First-principles data

[PBE] FeB-type ZrGe: cell volume (Z = 4) = 152.0 Å³